DFT results

Compound  Symmetry  System  Functional  Remark  Result
HfTiZn  P4/nmm  -  hybrid DFT (HSE06)  doubtful: it relaxed to a cell whose proportions differ from the given one's by over 8%  computed band gap 0.00 eV
Ag2BeGeS4  I-4  Be vacancy  hybrid DFT (HSE06)  further charges may be stable  transition level above valence band (+2/0) 0.31 eV; transition level below conduction band (+2/0) 2.34 eV; transition level above valence band (0/-1) 0.84 eV; transition level below conduction band (0/-1) 1.82 eV; transition level above valence band (-1/-2) 0.87 eV; transition level below conduction band (-1/-2) 1.79 eV
VIBr  P2₁/m  -  r2SCAN+U+rVV10  -  electron effective mass 3.00 electron masses
GaCuSi₂  Cmmm  -  DFT (r2SCAN)  -  formation energy 0.00 eV per atom